formula & theory & result \\
\hline
Ti$_3$Se$_4$(10$\bar{1}$0) grown on Sr$_2$PdO$_3$(001) & r2SCAN+rVV10 & d$_{min}$ (film–substrate) 1.80 Å; interface dipole 1.35 eV \\
Ti$_5$Te$_4$(110) grown on SnS(100) & r2SCAN+rVV10 & d$_{min}$ (film–substrate) 2.62 Å; interface dipole 0.15 eV \\
CuBr(100) grown on GaAs(100), fit 2 & r2SCAN+rVV10 & closest approach of atoms across the junction 2.28 Å \\
Sr(10$\bar{1}$1) grown on K$_2$MgH$_4$(001) & r2SCAN+rVV10 & d$_{min}$ (film–substrate) 2.80 Å; interface dipole 1.67 eV \\
Fm-3m ThN(110) on R3c BaB2O4(11-20) & r2SCAN+rVV10 & d$_{min}$ (film–substrate) 2.48 Å; interface dipole 1.94 eV \\
SiO$_2$(101) [P4$_1$2$_1$2] grown on hexagonal GaN(11$\bar{2}$0), fit 2 & r2SCAN+rVV10 & d$_{min}$ (film–substrate) 1.75 Å \\
Pm-3m HoHg(111) on C2/m MnPS3(001) & r2SCAN+rVV10 & d$_{min}$ (film–substrate) 2.66 Å; interface dipole -1.82 eV \\
CoAl(110) grown on Ba$_2$MgWO$_6$(110) & r2SCAN+rVV10 & d$_{min}$ (film–substrate) 1.91 Å; interface dipole 1.96 eV \\